We ran r2SCAN+rVV10 on SnBr2 [Pnma] (remark: without LO-TO splitting) and found that its ω_max(Γ) is 179 cm⁻¹.
When Tl3BO3 [P63/m] is calculated with DFT (r2SCAN) (remark: without LO-TO splitting), the ω_max(Γ) is 1211 cm⁻¹.
We ran DFT (r2SCAN) on Mg2MnN3 [Cmc21] (remark: without LO-TO splitting) and found that its ω_max(Γ) is 837 cm⁻¹.
We ran DFT (r2SCAN) on Ti5MnIr6 [P2/m] (remark: not the ground state; without LO-TO splitting) and found that its ω_max(Γ) is 374 cm⁻¹.
When Cd6S3SeTe2 [P3m1] is calculated with DFT (PBEsol) (remark: without LO-TO splitting), the ω_max(Γ) is 286 cm⁻¹.
We ran DFT (PBEsol) on KSe [Cmce] (remark: without LO-TO splitting) and found that its ω_max(Γ) is 260 cm⁻¹.
When AgMgGaTe3 [Cm] is calculated with r2SCAN+rVV10 (remark: without LO-TO splitting), the ω_max(Γ) is 269 cm⁻¹.
When Lu3Zr [Pm-3m] is calculated with MACE-MPA-0 (machine-learned potential) (remark: without LO-TO splitting), the ω_max(Γ) is 91 cm⁻¹.
When Mn2AlSi2 [P-3m1] is calculated with hybrid DFT (HSE06) (remark: not the ground state; without LO-TO splitting), the ω_max(Γ) is 454 cm⁻¹.
We ran DFT (PBEsol) on Hf2CuGe [P4/mmm] (remark: without LO-TO splitting) and found that its ω_max(Γ) is 214 cm⁻¹.
We ran PBEsol+U on ordered Sr3.5Ca0.5RhO6 [R32] (remark: without LO-TO splitting) and found that its ω_max(Γ) is 567 cm⁻¹.
We ran DFT (r2SCAN) on Hg7S4Te3 [R3m] (remark: without LO-TO splitting) and found that its ω_max(Γ) is 269 cm⁻¹.
We ran DFT (r2SCAN) on KICl2 [R-3m] (remark: without LO-TO splitting) and found that its ω_max(Γ) is 259 cm⁻¹.
We ran rVV10 on HfTaSe [P4/nmm] (remark: without LO-TO splitting) and found that its ω_max(Γ) is 190 cm⁻¹.
We ran MACE-MPA-0 (machine-learned potential) on ordered HfGe0.5Si0.5O4 [P2/m] (remark: without LO-TO splitting) and found that its ω_max(Γ) is 827 cm⁻¹.
We ran hybrid DFT (HSE06) on K6O2Te [P-31m] (on the lattice of K6O2Se) (remark: without LO-TO splitting) and found that its ω_max(Γ) is 320 cm⁻¹.
When Cu2TiF6 [P-31m] is calculated with hybrid DFT (HSE06) (remark: without LO-TO splitting), the ω_max(Γ) is 578 cm⁻¹.
We ran DFT (PBEsol) on Ag2SbAlSe4 [I-4] (remark: without LO-TO splitting) and found that its ω_max(Γ) is 326 cm⁻¹.
When Sc2SbAs [R-3m] is calculated with PET-OMAD-S (machine-learned potential) (remark: without LO-TO splitting), the ω_max(Γ) is 245 cm⁻¹.
When SbRuF6 [R-3] is calculated with DFT (r2SCAN) (remark: without LO-TO splitting), the ω_max(Γ) is 539 cm⁻¹.
We ran DFT (PBEsol) on Pd5Tl [Cmmm] (remark: without LO-TO splitting) and found that its ω_max(Γ) is 202 cm⁻¹.
We ran DFT (r2SCAN) on Sr4N2HBr [R-3m] (remark: without LO-TO splitting) and found that its ω_max(Γ) is 768 cm⁻¹.
We ran DFT (r2SCAN) on La3Zn2Ga [P4/mmm] (-1.5% biaxial strain in the (100) plane) (remark: without LO-TO splitting) and found that its ω_max(Γ) is 120 cm⁻¹.
We ran DFT (PBEsol) on CaPtSi3 [Cmmm] (remark: without LO-TO splitting) and found that its ω_max(Γ) is 482 cm⁻¹.